DFT results

Calculations on ordered Hf₀.₅Zr₀.₅O₂ (No. 65) with PBE yield a unit-cell volume of 155.5 Å³, a number of atoms in the cell of 12 and a volume per atom of 12.95 Å³.
With PBEsol, we obtain for L12 Ni₃Pt a volume of the conventional unit cell (Z = 1) of 46.63 Å³ and a volume per atom of 11.66 Å³.
Calculations on Zr3Se5 (P21) with r2SCAN+rVV10 yield a cell volume V of 1540 Å³ and a number of atoms in the cell of 64.
Calculations on Ba2CoHgO4 (P2/m) with PET-OMat-S (machine-learned potential) yield a conventional cell volume (8 atoms) of 193.0 Å³.
Calculations on Cd4Te3S (Pm-3m) with PET-OMat-S (machine-learned potential) yield a cell volume V (8 atoms) of 216.2 Å³.
Calculations on Al₃As₂GaP₂ (No. 6) with PBEsol yield a volume of the conventional unit cell of 172.7 Å³ and a number of formula units Z of 1.
Calculations on CoGeNb₆ (No. 200) with r2SCAN yield a cell volume of 133.7 Å³ and a number of atoms in the cell of 8.
Calculations on MnNiS₂ (No. 2) with r2SCAN+rVV10 yield a cell volume V (8 atoms) of 145.9 Å³.
With PET-MAD-S 1.6 (machine-learned potential), we obtain for CHf₄N₂ (No. 119) a volume of the unit cell (Z = 2) of 189.2 Å³.
Calculations on Ba₂O₆PtZn (No. 225) with r2SCAN yield a unit cell volume of 531.6 Å³ and a number of atoms in the cell of 40.
Calculations on Li₂O₄W (No. 227) with PBEsol yield a cell volume V (Z = 8) of 600.6 Å³ and a volume per atom of 10.72 Å³.
With r2SCAN, we obtain for W9O25Cl4 (Pc) a volume of the conventional unit cell (Z = 2) of 1196 Å³.
With r2SCAN, we obtain for Co₄Ge₆V (No. 121) a unit cell volume (Z = 2) of 315.3 Å³ and a volume per atom of 14.33 Å³.
Calculations on BiCuS₃Sr (No. 63) with MACE-MPA-0 (machine-learned potential) yield a volume of the conventional unit cell of 562.3 Å³ and a number of atoms in the cell of 24.
Calculations on C₂GeSi (No. 115) with LDA yield a cell volume of 43.79 Å³ and a number of formula units Z of 1.
With r2SCAN+U, we obtain for MnO₃Ti (No. 161) a unit cell volume (hexagonal axes) of 323.1 Å³ and a number of atoms in the cell of 30.
With MACE-MPA-0 (machine-learned potential), we obtain for S₂SrZn (No. 166) a unit-cell volume (hexagonal axes, 12 atoms) of 260.7 Å³ and a volume per atom of 21.73 Å³.
Calculations on B₂NP (No. 122) with Hartree-Fock yield a volume of the unit cell (Z = 4) of 138.6 Å³.
Calculations on CoGa₂Nb (No. 123) with MACE-MPA-0 (machine-learned potential) yield a volume of the conventional unit cell (Z = 1) of 56.95 Å³.
Calculations on AuGaO₅Pd₂ (No. 11) with r2SCAN+rVV10 yield a volume of the conventional unit cell of 870.5 Å³ and a number of atoms in the cell of 72.
Calculations on CoCu₃Ni₃ (No. 107) with PBEsol yield a volume of the unit cell (14 atoms) of 151.0 Å³.
Calculations on CsCl-type AuLi with r2SCAN yield a unit-cell volume (2 atoms) of 29.95 Å³ and a volume per atom of 14.98 Å³.
With PBE+D3(BJ), we obtain for GeSSe (No. 11) a unit cell volume (Z = 4) of 251.1 Å³.
With PBE, we obtain for Ce₂O₈SiSn (No. 119) a conventional cell volume of 342.8 Å³ and a number of formula units Z of 2.